Rb3Te4U (P2/c) / r2SCAN+rVV10 / magnetic moment: 0.0 μB per atom
SrCuMg$_{30}$O$_{32}$ (P4/mmm) / r²SCAN / magnetic moment: 0.0 μB per atom
KSrPtRuO6 (P21/m) / r²SCAN / magnetic moment: 0.0 μB per atom
Nb3Ir (Pm-3n) / r²SCAN / magnetic moment: 0.0 μB per atom